DFT results

Task: estimate the r2SCAN+rVV10 result for BiSrBa2Na3Sb2 (Amm2).
Answer: me* (DOS) 0.45 m_e, NC (300 K) 7.6e+18 cm⁻³, ΔE to next CB 0.16 eV, hole effective mass mp* 0.53 m_e, density-of-states mass md* for holes 0.65 m_e and 300 K effective density of valence-band states NV 1.3e+19 cm⁻³

Task: estimate the r2SCAN result for Bi2LaNa3S6 (C2/m).
Answer: absolute value of eQV_zz/h at the bismuth nucleus 3.36 MHz and highest ν_NQR(Bi) 0.549 MHz

Task: estimate the r2SCAN with HSE06 band edges result for Y_i in ZnY2S4 (Pnma) (remark: further charges may be stable).
Answer: (3+/2+) triple donor level above the valence band 2.10 eV, (3+/2+) triple donor level below the conduction band 1.28 eV, (2+/+) double donor level above the valence band 2.59 eV and (2+/+) double donor level below the conduction band 0.80 eV

Q: What does DD-RSH-CAM give for interstitial Nb in InNbO4 (P2/c)?
A: The emission linewidth at 300 K for hole capture by the +4 charge state is 0.79 eV.